Computed values

rhombohedral sodium lithium vanadium bromide (Na2LiVBr6) in No. 146 was studied in r2SCAN+U+rVV10, where its electron mass (in the ab plane) equals 5.3 m_e and its electron mass (along c) equals 5.5 m_e. rhombohedral magnesium cobalt iron oxide (MgCoFe4O8) in No. 160 was studied in r2SCAN+U, where its electron mass (in the ab plane) equals 1.9 m_e and its electron mass (along c) equals 8.4 m_e. monoclinic PuOF2 in No. 15 was studied in r²SCAN, where its electron mass (at 10° from c) equals 5.0 m_e, its electron mass (along b) equals 13 m_e and its electron mass (at 10° from the normal to the bc plane) equals 18 m_e. MgV2O4 in P-1 was studied in r2SCAN+U, where its electron mass (at 20° from [011]) equals 2.4 m_e, its electron mass (at 21° from a) equals 3.5 m_e and its electron mass (at 14° from [101]) equals 6.1 m_e. monoclinic RbCN3O6 in No. 14 was studied in r²SCAN, where its electron mass (along b) equals 11 m_e and its electron mass (at 11° from a) equals 23 m_e. Within r²SCAN, monoclinic CuFeIO6 in No. 7 is found to have an electron mass (at 12° from [10−1]) of 6.7 m_e, an electron mass (along b) of 15 m_e and an electron mass (at 31° from [101]) of 32 m_e. monoclinic HoErNCl3 in No. 12 was studied in r2SCAN+rVV10, where its electron mass (along b) equals 0.86 m_e, its electron mass (at 14° from a) equals 1.4 m_e and its electron mass (at 14° from the normal to the ab plane) equals 4.3 m_e. AgCu5F12 in P-1 was studied in r²SCAN, where its electron mass (at 8° from b) equals 6.4 m_e and its electron mass (at 8° from a) equals 42 m_e. Within r2SCAN+rVV10, monoclinic Rb2TcBr4F2 in No. 12 is found to have an electron mass (along b) of 13 m_e and an electron mass (at 4° from c) of 18 m_e. Within r²SCAN, tetragonal SrGeP2 in No. 122 is found to have an electron mass (in the ab plane) of 0.42 m_e and an electron mass (along c) of 0.48 m_e. monoclinic manganese disulfide in No. 12 was studied in r2SCAN+rVV10, where its electron mass (along b) equals 0.55 m_e, its electron mass (at 15° from c) equals 1.5 m_e and its electron mass (at 15° from the normal to the bc plane) equals 7.0 m_e. Within r²SCAN, monoclinic tantalum cobalt iridium germanide (Ta2CoIrGe2) in No. 6 is found to have an electron mass (along a) of 1.1 m_e, an electron mass (along b) of 1.6 m_e and an electron mass (normal to the ab plane) of 11 m_e. monoclinic Ba2TiOF6 in No. 9 was studied in r²SCAN, where its electron mass (along c) equals 14 m_e. Within r2SCAN+rVV10, Sr2ErPaS6 in P21/c is found to have an electron mass (along a) of 41 m_e. BaSrSeS in R3m was studied in r2SCAN+rVV10, where its electron mass (in the ab plane) equals 0.42 m_e and its electron mass (along c) equals 0.43 m_e. Within r2SCAN+rVV10, C8H16CdCl4N6 in P-1 is found to have an electron mass (at 3° from a) of 16 m_e. Within r2SCAN+rVV10, triclinic C14H11ClN2OS in No. 2 is found to have an electron mass (at 4° from c) of 2.3 m_e and an electron mass (at 19° from [110]) of 11 m_e. orthorhombic zinc platinum oxide (ZnPt3O6) in No. 65 was studied in r²SCAN, where its electron mass (along c) equals 1.4 m_e, its electron mass (along b) equals 3.2 m_e and its electron mass (along a) equals 3.2 m_e. Within r2SCAN+rVV10, BaPdTe in P63/mmc is found to have an electron mass (in the ab plane) of 0.43 m_e and an electron mass (along c) of 1.9 m_e. Within r2SCAN+rVV10, orthorhombic sodium neptunium bromide (NaNpBr4) in No. 74 is found to have an electron mass (along b) of 7.9 m_e. monoclinic thallium terbium holmium sulfide (Tl2TbHoS4) in No. 10 was studied in r2SCAN+rVV10, where its electron mass (at 3° from the normal to the ab plane) equals 0.70 m_e, its electron mass (at 3° from a) equals 1.2 m_e and its electron mass (along b) equals 1.3 m_e. monoclinic scandium indium sulfide (ScIn3S6) in No. 11 was studied in r²SCAN, where its electron mass (along [10−1]) equals 0.70 m_e, its electron mass (along b) equals 1.5 m_e and its electron mass (at 2° from [101]) equals 3.0 m_e. monoclinic Sr2PH in No. 14 was studied in r²SCAN, where its electron mass (along [101]) equals 0.67 m_e, its electron mass (along b) equals 1.3 m_e and its electron mass (at 3° from [10−1]) equals 2.2 m_e. Within r2SCAN+U, orthorhombic BiMn2O2(AsO4) in No. 62 is found to have an electron mass (along b) of 0.50 m_e and an electron mass (along c) of 0.90 m_e. triclinic barium ruthenium fluoride (BaRuF6) in No. 2 was studied in r²SCAN, where its electron mass (at 26° from a) equals 5.2 m_e, its electron mass (at 11° from [011]) equals 7.6 m_e and its electron mass (at 9° from [1−11]) equals 9.6 m_e. triclinic BaIn(BF4)F2 in No. 1 was studied in r²SCAN, where its electron mass (at 23° from the normal to the ac plane) equals 0.75 m_e, its electron mass (at 18° from a) equals 0.84 m_e and its electron mass (at 9° from [1−1−1]) equals 1.2 m_e. Within r2SCAN+rVV10, triclinic C15H9BrMnN3O3 in No. 2 is found to have an electron mass (at 7° from a) of 3.8 m_e, an electron mass (at 16° from [01−1]) of 10 m_e and an electron mass (at 23° from [111]) of 21 m_e. tetragonal Ag2InBSe4 in No. 82 was studied in r²SCAN, where its electron mass (in the ab plane) equals 0.13 m_e and its electron mass (along c) equals 0.12 m_e. C15H16N2O in Cc was studied in r2SCAN+rVV10, where its electron mass (at 16° from c) equals 1.8 m_e, its electron mass (at 16° from the normal to the bc plane) equals 4.4 m_e and its electron mass (along b) equals 8.1 m_e. PbAl(OH)2F3 in P-1 was studied in r2SCAN+rVV10, where its electron mass (at 4° from the normal to the bc plane) equals 0.75 m_e, its electron mass (at 8° from b) equals 0.80 m_e and its electron mass (at 8° from the normal to the ab plane) equals 1.9 m_e. tetragonal zinc aluminum chromium selenide (Zn3Al2Cr12Se24) in No. 119 was studied in r²SCAN, where its electron mass (in the ab plane) equals 0.41 m_e and its electron mass (along c) equals 0.55 m_e. monoclinic Ba3Si2P4 in No. 15 was studied in r2SCAN+rVV10, where its electron mass (at 31° from [10−1]) equals 0.27 m_e, its electron mass (along b) equals 0.42 m_e and its electron mass (at 12° from [101]) equals 0.63 m_e.